At the r2SCAN level, a (010)-oriented surface of scandium selenide Sc2Se3 (space group C2/c) (ScSe2 termination above Sc2Se2, from the bulk band edges) shows a CBM depth below vacuum of 4.56 eV.
According to r2SCAN, the (01-1) surface of Ca4ZrN4 (space group P-1) (ending in Ca over N and Ca, from the bulk band edges) has a CBM depth below vacuum of 0.88 eV.
According to HSE06, a (210)-oriented surface of magnesium hafnium sulfide Mg6HfS8 (space group Fm-3m) (Mg2S2 (out of Mg2HfS4) termination above Mg4S4, from the bulk band edges) has a CBM depth below vacuum of 2.96 eV.
According to r2SCAN, the (11-20) surface of anti-CdCl2-type Cs2O (space group R-3m) (6.2 Å film) has a CBM depth below vacuum of 1.21 eV. In experiments on Cs2O (R-3m), the surface electron affinity is 0.6 eV.
According to r2SCAN+rVV10, a (100)-oriented surface of sodium aluminum telluride NaAlTe2 (space group I4/mcm) (Te termination above NaAl, from the bulk band edges) has a CBM depth below vacuum of 4.06 eV.
At the r2SCAN level, the (100) surface of BaCa(CO3)2 (space group P21/m) (ending in 3 O over Ca, from the bulk band edges) shows a CBM depth below vacuum of 0.56 eV.
According to HSE06, the β-TeO2 (001) surface (Te termination above 2 O, from the bulk band edges) has a CBM depth below vacuum of 1.92 eV.
At the r2SCAN level, a (001)-oriented surface of zinc indium aluminum oxide ZnInAlO4 (space group Cmcm) (half a layer of In termination above O, from the bulk band edges) shows a CBM depth below vacuum of 3.73 eV.
According to HSE06, the CsBiGeS4 (100) surface (space group P21/c) (BiS2 termination above S, from the bulk band edges) has a CBM depth below vacuum of 3.42 eV.
At the r2SCAN+rVV10 level, a (010)-oriented surface of calcium magnesium antimonide Ca2MgSb2 (space group Cmc21) (Ca termination above Sb, from the bulk band edges) shows a CBM depth below vacuum of 2.69 eV.
At the r2SCAN level, the (100) surface of Nb9VO25 (space group I-4) (ending in O over Nb (out of NbO), O (out of NbO2), half a plane of O, NbO (out of NbO2), O (out of NbO) and O, from the bulk band edges) shows a CBM depth below vacuum of 3.90 eV.
At the HSE06 level, the Ca6Te5Se (010) surface (space group C2/m) (Ca2Te2 termination above Ca2TeSe, from the bulk band edges) shows a CBM depth below vacuum of 2.90 eV.